DFT results

Fe2 Ga3 Mn1 (Cmmm, orthorhombic) / DFT (LDA) / net magnetic moment 0.00 μB per formula unit
yttrium(III) telluride (Fddd, orthorhombic) / r2SCAN+rVV10 / magnetic moment 0.00 μB/formula unit